Q: What does HSE06 give for Ba₃CF₄KN₅ (space group Cmme, no. 67)?
A: The computed minimum vertical gap between the valence and conduction bands is 4.31 eV.

Q: What does phonons alone in r2SCAN, at 300 K give for Zr5C3N2 (space group R-3m)?
A: The conduction-electron mean free path at 300 K calculated with r2SCAN plus any correction for spin-orbit interaction is 10.8 nm and the phonon-limited electrical resistivity at 300 K (r2SCAN, including any spin-orbit correction) is 13.42 μΩ·cm.